monoclinic FeSbS(001) surface in P21/c (terminated by Sb over S) was studied in r2SCAN meta-GGA, where its outward relaxation of surface Sb atoms relative to the slab center equals -0.06 Å.

tetragonal ZnPt3Ni2(001) surface in P4/mmm (terminated by a half-occupied layer of Zn over Pt) was studied in r2SCAN meta-GGA, where its outward relaxation of surface Zn atoms relative to the slab center equals -0.25 Å.

The (110) surface of tetragonal YC2 in I4/mmm (ending in YC2 over YC2) was studied in r2SCAN meta-GGA, where its outward relaxation of surface Y atoms relative to the slab center equals -0.15 Å and its outward relaxation of surface C atoms relative to the slab center equals 0.07 Å.

rhombohedral Y2NS(10-14) surface in R-3m (terminated by Y over NS) was studied in r2SCAN meta-GGA, where its outward relaxation of surface Y atoms relative to the slab center equals -0.16 Å.

orthorhombic GaRhY(100) surface in Pnma (terminated by Y over Ga) was studied in r2SCAN meta-GGA, where its outward relaxation of surface Y atoms relative to the slab center equals -0.17 Å.

orthorhombic PdSrO3(110) surface in C2221 (terminated by Sr over O) was studied in r2SCAN meta-GGA, where its outward relaxation of surface Sr atoms relative to the slab center equals -0.27 Å.

Within r2SCAN meta-GGA, monoclinic RhMg5(001) surface in C2/m (terminated by a half-occupied layer of Mg over Mg and Mg) is found to have an outward relaxation of surface Mg atoms relative to the slab center of 0.07 Å.

Within r2SCAN meta-GGA, hexagonal SnZnLa(10-10) surface in P63/mmc (terminated by 0.5 La (out of 2 La) over Zn (out of ZnSn), Sn (out of ZnSn), 1.5 La (out of 2 La) and ZnSn) is found to have an outward relaxation of surface La atoms relative to the slab center of -0.24 Å.

Within r2SCAN meta-GGA, tetragonal Ni4Co3(107) surface in I4/mmm (terminated by Ni4Co3 over Ni4Co3) is found to have an outward relaxation of surface Ni atoms relative to the slab center of -0.03 Å and an outward relaxation of surface Co atoms relative to the slab center of -0.05 Å.

Within r2SCAN+U, monoclinic WLa3O7(12-1) surface in P21/m (terminated by a half-occupied layer of O over O and O) is found to have an outward relaxation of surface O atoms relative to the slab center of -0.22 Å.

orthorhombic KNOF2(001) surface in Pnma (terminated by O over N, 2 F, K and O) was studied in r2SCAN meta-GGA, where its outward relaxation of surface O atoms relative to the slab center equals -0.28 Å.

triclinic BaSbSe2F(001) surface in P-1 (terminated by Se over Sb2Se) was studied in r2SCAN+rVV10, where its outward relaxation of surface Se atoms relative to the slab center equals 0.06 Å.

The (10-12) surface of YAl2Ge2 in P-3m1 (ending in Ge over Al) was studied in r2SCAN meta-GGA, where its outward relaxation of surface Ge atoms relative to the slab center equals 0.02 Å.

orthorhombic MgAg2GeS4(120) surface in Pmn21 (terminated by AgS over Mg, S and S) was studied in r2SCAN meta-GGA, where its outward relaxation of surface S atoms relative to the slab center equals 0.08 Å and its outward relaxation of surface Ag atoms relative to the slab center equals -0.42 Å.

rhombohedral MgCa4Se5(10-17) surface in R-3m (terminated by a half-occupied layer of Mg over Se) was studied in r2SCAN+rVV10, where its outward relaxation of surface Mg atoms relative to the slab center equals -0.70 Å.

orthorhombic PNF2(100) surface in Cmc21 (terminated by F over PN) was studied in r2SCAN+rVV10, where its outward relaxation of surface F atoms relative to the slab center equals 0.00 Å.

Within r2SCAN meta-GGA, the (010) face of monoclinic strontium yttrium tantalate (Sr2YTaO6) in P21/c (terminated by O over O and SrO) is found to have an outward relaxation of surface O atoms relative to the slab center of -0.36 Å.

Within r2SCAN meta-GGA, the (101) surface of Y2AlGe3 in Pnma (ending in Y over Y and Ge) is found to have an outward relaxation of surface Y atoms relative to the slab center of -0.33 Å.

wurtzite boron nitride(11-20) surface (terminated by BN over BN) was studied in r2SCAN meta-GGA, where its outward relaxation of surface B atoms relative to the slab center equals -0.21 Å and its outward relaxation of surface N atoms relative to the slab center equals -0.04 Å.

monoclinic ScTeSe4(110) surface in C2/m (terminated by a half-occupied layer of Te over Se) was studied in r2SCAN+rVV10, where its outward relaxation of surface Te atoms relative to the slab center equals -0.04 Å.

Within r2SCAN meta-GGA, tetragonal FeCaPN(101) surface in P4/nmm (terminated by Ca over Fe) is found to have an outward relaxation of surface Ca atoms relative to the slab center of -0.26 Å.

orthorhombic InLa2Si2(010) surface in Pbam (terminated by La over Si) was studied in r2SCAN meta-GGA, where its outward relaxation of surface La atoms relative to the slab center equals -0.09 Å.

The (0001) surface of BiSb2Te3 in P-3m1 (ending in Te over Bi) was studied in r2SCAN+rVV10, where its outward relaxation of surface Te atoms relative to the slab center equals 0.00 Å.

Within r2SCAN meta-GGA, tetragonal Cr2DySi2(103) surface in I4/mmm (terminated by Cr over Si) is found to have an outward relaxation of surface Cr atoms relative to the slab center of -0.11 Å.

monoclinic InMg2AgSe4(010) surface in Cm (terminated by InMg2AgSe4 over InMg2AgSe4) was studied in r2SCAN+rVV10, where its outward relaxation of surface Ag atoms relative to the slab center equals -0.64 Å and its outward relaxation of surface In atoms relative to the slab center equals -0.59 Å.

Within r2SCAN meta-GGA, tetragonal GaRh2Nb2Sb(001) surface in I-42d (terminated by a half-occupied layer of Rh over Nb2GaSb) is found to have an outward relaxation of surface Rh atoms relative to the slab center of -0.28 Å.

The (001) face of orthorhombic barium ditelluride (BaTe2) in Pnma (terminated by Te over Ba) was studied in r2SCAN+rVV10, where its outward relaxation of surface Te atoms relative to the slab center equals 0.04 Å.

monoclinic SrGeP2O8(100) surface in C2/m (terminated by O over O and P) was studied in r2SCAN meta-GGA, where its outward relaxation of surface O atoms relative to the slab center equals 0.19 Å.

orthorhombic Zn4La(101) surface in Cmcm (terminated by Zn over LaZn2) was studied in r2SCAN meta-GGA, where its outward relaxation of surface Zn atoms relative to the slab center equals -0.10 Å.

Within r2SCAN+rVV10, the (10-10) surface of wurtzite InAs in P63mc (ending in InAs over InAs) is found to have an outward relaxation of surface In atoms relative to the slab center of -0.56 Å and an outward relaxation of surface As atoms relative to the slab center of 0.30 Å.

Within r2SCAN meta-GGA, trigonal Mn2NiO6(0001) surface in P-31m (terminated by a half-occupied layer of Ni over 3 O) is found to have an outward relaxation of surface Ni atoms relative to the slab center of -0.51 Å.

triclinic CoC8O4F4·4H2O(011) surface in P-1 (terminated by F over H) was studied in r2SCAN+U+rVV10, where its outward relaxation of surface F atoms relative to the slab center equals 0.03 Å.